DFT results

formula, symmetry, theory, average net Bader charge per Ba atom [e], average net Bader charge per Te atom [e], average net Bader charge per S atom [e]
Ba3Te2S, P-3m1, r2SCAN+rVV10, 1.43, -1.40, -1.48